La₂AuZn₄Ga₃ [#115] was studied in r2SCAN, where its ΔEf equals -0.58 eV atom⁻¹.